| compound | symmetry | functional | absorption of a small sphere in water (400 to 700 nm) [μm²/μm³] | absorption of a small sphere in water (700 to 1350 nm) [μm²/μm³] |
|---|---|---|---|---|
| Sc3MgC4 | Immm | r2SCAN | 23 | 8.7 |
| Y-Mg compound Y₂Mg₃ | P4/mmm | r2SCAN | 21 | 5.2 |